PBEsol predicts that MgTiSiO5 (Cc) has a cell volume V (32 atoms) of 355.5 Å³ and a volume per atom of 11.11 Å³.
r2SCANh predicts that SmY3Ti4O14 (R-3m, rhombohedral) has a unit cell volume (hexagonal axes) of 774.2 Å³ and a number of formula units Z of 3.
r²SCAN predicts that MoCu3 (P-1) has a conventional cell volume of 1012 Å³, a number of atoms in the cell of 80 and a volume per atom of 12.65 Å³.
PBE predicts that Sc2OsSi (Fm-3m, cubic) has a unit cell volume (16 atoms) of 272.0 Å³.
LDA predicts that RbKBaSr5 (Amm2, orthorhombic) has a cell volume of 795.3 Å³, a number of formula units Z of 2 and a volume per atom of 49.70 Å³.
r2SCAN+rVV10 predicts that Sr5As2Te2 (Cmcm, orthorhombic) has a conventional cell volume (36 atoms) of 1311 Å³ and a volume per atom of 36.41 Å³.
rigid-ion Morse (force field) predicts that TiSi2O6 (C2, monoclinic) has a unit cell volume (Z = 2) of 258.5 Å³.
r²SCAN predicts that Ti2CoCu3In2 (Pn-3m, cubic) has a unit-cell volume (Z = 2) of 235.8 Å³.
rVV10 gives FrInTe2 (P63/mmc) a unit cell volume (8 atoms) of 318.5 Å³.
r²SCAN gives β-Hf a unit cell volume (2 atoms) of 44.32 Å³.
PET-OMat-S (machine-learned potential) gives ErRh2PtB (P4/mmm, tetragonal) a unit cell volume (Z = 1) of 74.92 Å³ and a volume per atom of 14.98 Å³.
r2SCAN+rVV10 predicts that Ca6ZrO8 (Fm-3m, cubic) has a volume of the unit cell of 860.4 Å³ and a number of formula units Z of 4.